- strontium europium bismuth oxide (Sr₂EuBiO₆) in R-3: r2SCAN shifted to the HSE06 gap onset of direct absorption at 1 per μm 3.49 eV, calculated onset above band gap 0.15 eV, onset of direct absorption at 10 per μm 3.86 eV, direct absorption at 589 nm 0.00 per μm, efficiency of an ideal solar cell 0.5 μm thick by direct absorption 1.2 %
- CaAu2F8 in I422: r2SCAN shifted to the HSE06 gap onset of direct absorption at 1 per μm 4.53 eV, calculated onset above band gap 0.34 eV, onset of direct absorption at 10 per μm 6.64 eV, direct absorption at 589 nm 0.00 per μm, efficiency of an ideal solar cell 0.5 μm thick by direct absorption 0.0 %
- sodium platinum fluoride (Na₃PtF₇) in Cm: r2SCAN shifted to the HSE06 gap onset of direct absorption at 1 per μm 4.45 eV, calculated onset above band gap 0.10 eV, onset of direct absorption at 10 per μm 7.02 eV, direct absorption at 589 nm 0.00 per μm, efficiency of an ideal solar cell 0.5 μm thick by direct absorption 0.0 %
- Ba1 F1 N1 Sr1 in R3m: r2SCAN shifted to the HSE06 gap onset of direct absorption at 1 per μm 3.07 eV, calculated onset above band gap 0.26 eV, onset of direct absorption at 10 per μm 3.38 eV, direct absorption at 589 nm 0.00 per μm, efficiency of an ideal solar cell 0.5 μm thick by direct absorption 3.8 %
- rubidium thallium cadmium fluoride (RbTl₂CdF₅) in Immm: r2SCAN shifted to the HSE06 gap onset of direct absorption at 1 per μm 4.70 eV, calculated onset above band gap 0.23 eV, onset of direct absorption at 10 per μm 4.98 eV, direct absorption at 589 nm 0.00 per μm, efficiency of an ideal solar cell 0.5 μm thick by direct absorption 0.0 %
- sodium magnesium neptunium oxide (NaMg₂NpO₆) in R3: r2SCAN shifted to the HSE06 gap + SOC onset of direct absorption at 1 per μm 2.86 eV, calculated onset above band gap 0.02 eV, onset of direct absorption at 10 per μm 4.14 eV, direct absorption at 589 nm 0.00 per μm, efficiency of an ideal solar cell 0.5 μm thick by direct absorption 5.9 %
- Br6 S1 Sr4 in P4₂/nmc: r2SCAN+rVV10 shifted to the HSE06 gap onset of direct absorption at 1 per μm 5.03 eV, calculated onset above band gap 0.09 eV, onset of direct absorption at 10 per μm 5.74 eV, direct absorption at 589 nm 0.00 per μm, efficiency of an ideal solar cell 0.5 μm thick by direct absorption 0.0 %
- Cl4 O2 Rb2 U1 in C2/m: r2SCAN+rVV10 shifted to the HSE06 gap onset of direct absorption at 1 per μm 4.21 eV, calculated onset above band gap 0.16 eV, onset of direct absorption at 10 per μm 4.34 eV, direct absorption at 589 nm 0.00 per μm, efficiency of an ideal solar cell 0.5 μm thick by direct absorption 0.0 %
- F1 Pt1 S4 in P-1: r2SCAN+rVV10 shifted to the HSE06 gap onset of direct absorption at 1 per μm 2.90 eV, calculated onset above band gap 0.27 eV, onset of direct absorption at 10 per μm 3.15 eV, direct absorption at 589 nm 0.00 per μm, efficiency of an ideal solar cell 0.5 μm thick by direct absorption 5.3 %
- Cs3Ca2I7 in I4/mmm: r2SCAN+rVV10 shifted to the HSE06 gap onset of direct absorption at 1 per μm 5.28 eV, calculated onset above band gap 0.54 eV, onset of direct absorption at 10 per μm 5.40 eV, direct absorption at 589 nm 0.00 per μm, efficiency of an ideal solar cell 0.5 μm thick by direct absorption 0.0 %